Computed values

compound, space group, system, functional, remark, result
K2LiMnBr5, "Cmc2_1, no. 36", -, r²SCAN+U+rVV10, -, "m_h* along a 1.6 m_0; c-axis hole mass m_h,c 24 m_0; m_h* along b 33 m_0"
TaPd2Pt, I-4m2, -, r²SCAN, -, Ta 5d partial density of states at the Fermi level per eV per Ta atom 0.56; Pd 4d partial density of states at the Fermi level per eV per Pd atom 0.14; Pt 5d partial density of states at the Fermi level per eV per Pt atom 0.12
TbAl2Si2, "P-3m1, no. 164", -, r²SCAN, -, superconducting critical temperature T_c at μ* = 0.10 without 4f magnetic moments 0.00 K; superconducting critical temperature T_c at μ* = 0.16 without 4f magnetic moments 0.00 K
LiTaNb2, Cmme, -, r²SCAN, -, ρ 8.46 g/cm3; energy above the convex hull of competing phases 95 meV/atom; cohesive energy E_c 5.51 eV/atom; total density of states (TDOS) at E_F 1.04 per eV per atom
ZrCu2Zn3, "P6/mmm, no. 191", (0001) surface plane, r²SCAN, -, γ_surf 1.77 J/m²
MoPt2Au2, "P-3m1, no. 164", -, r²SCAN, -, lowest zone-centre optic mode frequency (negative when imaginary) 26.10 1/cm
PtC10N2H8Cl4, P-1, -, r²SCAN+rVV10, -, atomisation energy per atom including spin-orbit effects 4.79 eV/atom
V2RhPd, P4/mmm, -, HSE, -, ΔH_f -0.37 eV/atom
Ni3In2Bi, P-6m2, -, revTPSS, doubtful: it includes the strain energy of another functional's geometry, ΔH_f -0.10 eV/atom
amorphous Mo0.41B0.4W0.19, -, -, r²SCAN, a learned potential made the glass; not converged, absolute Seebeck coefficient at 300 K -3.6 μV K⁻¹
TiSeTe, P-3m1, -, r²SCAN+D3(BJ), -, density of states N(E) averaged over approximately E_F ± 0.2 eV 0.410 states/eV per atom
Sr(AsF6)(BF4), "Pnma, no. 62", -, r²SCAN, -, n-type DOS effective mass 1.2 m_0; N_c at 300 K 3.4e+19 cm^-3; spacing of the two lowest CBs 0.22 eV; hole effective mass m_p* 28 m_0; m_h* (DOS) 14 m_0; effective DOS N_v (T = 300 K) 1.3e+21 cm^-3
Ag5BiF8, "I-4m2, no. 119", -, r²SCAN with spin–orbit coupling, -, E_g (r2SCAN+SOC) 1.79 eV
RbBaAlTe3, "Cmcm, no. 63", -, r²SCAN+rVV10, -, ΔH_f -1.27 eV/atom
K2EuNb6Cl18, "R-3, no. 148", -, r²SCAN, -, local magnetic moment on Eu 6.78 μB
SrPb2O2Cl2, "C2/m, no. 12", -, r²SCAN+rVV10, -, Pb–O nearest-neighbor distance 2.27 angstrom; Sr–O nearest-neighbor distance 2.43 angstrom; Sr–Cl nearest-neighbor distance 2.87 angstrom
Y3RuO7, C2221, -, r²SCAN, -, incompressibility 147 GPa
Sc2GeAs, "R-3m, no. 166", -, r²SCAN, -, Sc–As nearest-neighbor distance 2.70 angstrom; Sc–Ge nearest-neighbor distance 2.80 angstrom
V2MoRh3, "P4/mmm, no. 123", -, r²SCAN, -, second-order elastic constant C11 483 GPa; second-order elastic constant C12 119 GPa; second-order elastic constant C13 191 GPa; second-order elastic constant C33 425 GPa; second-order elastic constant C44 139 GPa; second-order elastic constant C66 55.3 GPa
Nb10Ge6N, P-31m, -, r²SCAN, -, cell volume per atom 15.9 Å³ per atom
Ag3FeCl2F6, C2/m, -, r²SCAN+U, -, Ag 4d partial density of states at the Fermi level per eV per Ag atom 0.39; Fe 3d partial density of states at the Fermi level per eV per Fe atom 0.018; Cl 3p partial density of states at the Fermi level per eV per Cl atom 0.34; F 2p partial density of states at the Fermi level per eV per F atom 0.072
Y3Pt8In, "R3m, no. 160", -, r²SCAN, -, ΔH_f -1.03 eV/atom
ScGaI, "P-3m1, no. 164", -, r²SCAN+rVV10, -, DOS at the Fermi level (SOC included) 0.23 per eV per atom
Ni6GeSi, P4/mmm, -, r²SCAN, -, Drude plasma frequency 5.02 eV; root mean square (RMS) electron velocity on the Fermi surface 4.52 ×10⁵ m/s; ρ_0λ product 9.42 ×10⁻¹⁶ Ω m²; minimum plasma energy ħω_p 4.19 eV; maximum plasma frequency 6.36 eV; figure of merit ρλ along the optimal transport axis 5.94 ×10⁻¹⁶ Ω m²